Computed values

Crystal, Symmetry, Case, Theory, Remark, Result
HfZr3Ti2S4Se8, "P1, No. 1", -, MACE-MPA-0 (machine-learned potential), doubtful: it includes the strain energy of another functional's geometry, E_f -1.3 eV per atom
tetragonal SrSnO3, "I4/mcm, No. 140", Sr 3d5/2 core level, HSE06, -, binding energy E_B (E_VBM = 0) 129.54 eV
HfTi2Ir2In3, "Amm2, No. 38", -, r²SCAN, -, B_0 147 GPa
RuInSn, "P4/nmm, No. 129", -, r²SCAN, -, ruthenium 4d density of states at the Fermi energy per eV per ruthenium atom 0.41; indium 5s density of states at the Fermi energy per eV per indium atom 0.037; indium 5p density of states at the Fermi energy per eV per indium atom 0.19; tin 5s density of states at the Fermi energy per eV per tin atom 0.023; tin 5p density of states at the Fermi energy per eV per tin atom 0.17
TiO(NO3)2, "P21/m, No. 11", -, r2SCAN+rVV10, -, E_f -1.2 eV per atom
GaAl3O6, R-3, -, r²SCAN, -, ratio of bulk to shear moduli (K/G) 1.73; longitudinal acoustic velocity 9.77 km s⁻¹; shear-wave speed c_s 5.58 km s⁻¹; Debye velocity 6.21 km s⁻¹; Debye characteristic temperature 895 K; minimum lattice contribution to the thermal conductivity 2.7 W/(m K)
FeSi4P4, "P1, No. 1", -, HSE06 with spin–orbit coupling, -, undoped Seebeck coefficient at 900 K in the density-of-states scattering model -530 μV K⁻¹
BaAg2Bi2, "I4/mmm, No. 139", -, r2SCAN+rVV10, -, density of states at the Fermi level with spin-orbit coupling 0.47 per eV per atom